{"formula": "LiCdIn2P3", "sg": "I-4m2", "xc": "DFT-r2SCAN", "net spin moment [μ_B/atom]": 0.00}
{"formula": "F₈GdNaPd₂", "sg": "I422, no. 97", "xc": "DFT-r2SCAN", "remark": "the magnetic order is undecided", "net spin moment [μ_B/atom]": 0.58}
{"formula": "anti-PbCl2-type Rb₂S", "xc": "DFT-r2SCAN", "net spin moment [μ_B/atom]": 0.00}
{"formula": "LiPaN2", "sg": "I41/amd", "xc": "optB86b-vdW", "net spin moment [μ_B/atom]": 0.00}
{"formula": "BiCa₂NaSn₂", "sg": "P4/mmm, no. 123", "xc": "DFT-r2SCAN", "net spin moment [μ_B/atom]": 0.00}
{"formula": "CaLi₂O₄Ti", "sg": "Pmn2₁, no. 31", "xc": "DFT-r2SCAN", "net spin moment [μ_B/atom]": 0.00}
{"formula": "BiHf₂Ir₂", "sg": "P4/mbm, no. 127", "xc": "DFT-PBE", "net spin moment [μ_B/atom]": 0.00}
{"formula": "CaF2", "sg": "P-62m", "xc": "DFT-PBE", "net spin moment [μ_B/atom]": 0.00}
{"formula": "Li₂NbO₆Os", "sg": "R3, no. 146", "xc": "DFT-HSE06", "net spin moment [μ_B/atom]": 0.00}
{"formula": "RbSnTe₄Tl₃", "sg": "P-43n, no. 218", "xc": "r2SCAN+rVV10", "net spin moment [μ_B/atom]": 0.00}
{"formula": "Cl₄Rb₂V", "sg": "I4/mmm, no. 139", "xc": "r2SCAN+rVV10", "net spin moment [μ_B/atom]": 0.00}
{"formula": "K₂P₂Pt", "sg": "Cmcm, no. 63", "xc": "DFT-r2SCAN", "net spin moment [μ_B/atom]": 0.00}
{"formula": "Be₂F₅NO₂", "sg": "C2, no. 5", "xc": "optB86b-vdW", "net spin moment [μ_B/atom]": 0.00}
{"formula": "BeCaN₂Sr", "sg": "P4/mmm, no. 123", "xc": "DFT-r2SCAN", "net spin moment [μ_B/atom]": 0.00}
{"formula": "LiO₂Ti", "sg": "Fddd, no. 70", "xc": "r2SCAN+U", "net spin moment [μ_B/atom]": 0.00}
{"formula": "Gd₂O₃", "sg": "R-3c, no. 167", "xc": "DFT-PBE", "net spin moment [μ_B/atom]": 0.00}